DFT results

Calculations on monoclinic Cd<sub>2</sub>ZnTe<sub>3</sub> (space group Cc, no. 9) with r²SCAN and r²SCAN+rVV10 yield a high-frequency dielectric constant of 7.65, an ε<sub>ion</sub> of 2.88, an optical refractive index of 2.77, a birefringence of 0.013, a normal-incidence reflectivity from ε<sub>∞</sub> of 0.220 and an electronic polarizability volume of 31.8 Å³ per formula unit.